First-principles data

AgCu2Al3 (Fmm2, No. 42); PET-OMat-S (machine-learned potential); unit cell volume 365.3 Å³; number of formula units Z 4
Rb2GeClBr3 (Immm, No. 71); DFT-PBEsol; unit cell volume (14 atoms) 474.4 Å³; volume per atom 33.89 Å³
orthorhombic CaSiN2; DFT-r2SCAN; unit cell volume 767.4 Å³; number of atoms in the cell 64; volume per atom 11.99 Å³
YbAg2Se2 (P-3m1, No. 164); DFT-r2SCAN; unit cell volume 114.5 Å³; number of formula units Z 1; volume per atom 22.90 Å³